{"formula": "K3Cu(CN)4", "sg": "R3c", "xc": "r2SCAN meta-GGA", "vibrational entropy at 50 K [J/(mol K)]": 48, "vibrational entropy at 100 K [J/(mol K)]": 127, "vibrational entropy at 200 K [J/(mol K)]": 256, "vibrational entropy at 298 K [J/(mol K)]": 347, "vibrational entropy at 600 K [J/(mol K)]": 524, "vibrational entropy at 1000 K [J/(mol K)]": 664}
{"formula": "BiTl3Te", "sg": "P2_1/m, #11", "xc": "r2SCAN+rVV10", "energy above hull (E_hull) [meV/atom]": 33, "cohesive energy [eV/atom]": 2.60, "total DOS at the Fermi energy [per eV per atom]": 0.06, "bare Sommerfeld coefficient [mJ/(mol K²)]": 0.70, "theoretical density [g/cc]": 9.31, "formation energy E_f calculated with spin–orbit coupling (SOC) [eV/atom]": -0.148}
{"formula": "Ba5P", "sg": "C2/m, #12", "xc": "r2SCAN meta-GGA", "energy above hull (E_hull) [meV/atom]": 73, "cohesive energy [eV/atom]": 2.71, "total DOS at the Fermi energy [per eV per atom]": 0.71, "bare Sommerfeld coefficient [mJ/(mol K²)]": 10.08, "theoretical density [g/cc]": 3.75}
{"formula": "ordered MgGa0.5Al0.5", "sg": "P4/mmm, #123", "xc": "r2SCAN meta-GGA", "energy above hull (E_hull) [meV/atom]": 59, "cohesive energy [eV/atom]": 2.52, "total DOS at the Fermi energy [per eV per atom]": 0.35, "bare Sommerfeld coefficient [mJ/(mol K²)]": 1.64, "theoretical density [g/cc]": 3.25}